Computed values

crystal; space group; case; lab value; theory; remark; result
C16H22Cl2N2O6PdS2; P-1; -; -; r2SCAN+rVV10; -; theoretical bandgap energy 2.7 eV
Ca2GaNPt; P4/mmm; -; -; DFT (PBEsol); -; E_form -0.6 eV atom⁻¹
Ga4V2O11; P21/c; -; -; DFT (r2SCAN); -; "mass density 4.24 g/cm^3; decomposition energy (negative if stable) 91 meV per atom; atomization energy per atom 5.22 eV atom⁻¹"
boron phosphide; P42/mnm; -; -; DFT (r2SCAN); -; lowest optical phonon frequency at Γ (imaginary shown as negative) 96.27 cm-1
FeB; Cmcm; (001) surface, ending in half a plane of FeB over FeB; -; DFT (r2SCAN); -; μ_loc (topmost Fe atoms) 2.44 Bohr magnetons
Fm-3m PaAs(100) on F-43m InP(100); -; -; -; r2SCAN+rVV10; -; "shortest nearest-neighbour distance across the interface 2.92 Å; interface dipole Δ -0.64 eV"
Pd2Si2Tb; I4/mmm; -; -; DFT (r2SCAN); -; "stiffness matrix element C11 216 GPa; stiffness matrix element C12 75.9 GPa; stiffness matrix element C13 121 GPa; stiffness matrix element C33 231 GPa; stiffness matrix element C44 72.5 GPa; stiffness matrix element C66 48.3 GPa"
Ti3Ni4Al; P4/mmm; -; -; DFT (r2SCAN); -; "nearest-neighbour bond length d(Ti–Ni) 2.56 Å; nearest-neighbour bond length d(Ni–Al) 2.57 Å"
GePtY; I41md; -; -; DFT (r2SCAN); -; "mass density 9.46 g/cm^3; decomposition energy (negative if stable) 75 meV per atom; atomization energy per atom 5.72 eV atom⁻¹; DOS at the Fermi level 0.49 per eV per atom"
BaBi2O5; Cmcm; (021) surface, ending in O over O and Bi; -; DFT (r2SCAN); -; tensile surface stress τ averaged over in-plane directions 0.1 N/m
corkite (Fe3H6O14PPbS); -; -; refractive index = 1.93 (corkite, at 589 nm, in the basal plane); r2SCAN+U and HSE06; -; "electronic dielectric constant 3.51; ionic dielectric constant 21.8; refractive index 1.87; refractive index anisotropy (Δn) 0.011; sub-gap reflectivity R 0.092; αe 28.2 Å³ per formula unit"
FeTaO4; P2/c; temperature: 300; -; DFT (r2SCAN); without scattering by spins; "κ_lat along the highest-conductivity axis (T = 300 K, r²SCAN) 9.52 W/mK; Tr(κL)/3 of the isotopically pure material at 300 K (BTE, r2SCAN functional) 7.89 W/mK; lattice contribution to the thermal conductivity along a at 300 K (Boltzmann transport, r2SCAN functional) 8.66 W/mK; phonon thermal conductivity along b at 300 K from r²SCAN Boltzmann transport calculations 5.53 W/mK; phonon thermal conductivity along the c axis at 300 K from r2SCAN Boltzmann transport calculations 9.46 W/mK"